Simulation summary

crystal, space group, method, result
Br6CrLiRb2, #164, r2SCAN+U+rVV10, spacing between the uppermost valence band and the next one of like spin 0.13 eV
CoCm2(SO4)2(TeO3)2, P-1, r2SCAN+U, net magnetic moment 3 μB per formula unit; volume magnetization μ_0M 0.12 T
FrMn4O8, C2/m, r2SCAN+U, total magnetic moment per atom 0.1 μB per atom
Ba2Cu3O6, #10, r2SCAN meta-GGA, electron effective mass 2.10 mₑ